DFT results

r2SCAN meta-GGA gives hexagonal YCo3ZnB in P6/mmm, hexagonal a total magnetic moment of 2.20 μB per formula unit.
DFT (PBE) predicts that tetragonal Be3MnCoZn3 in P-4m2, tetragonal (remark: another spin order may be lower) has a total magnetic moment of 1.99 μB per formula unit.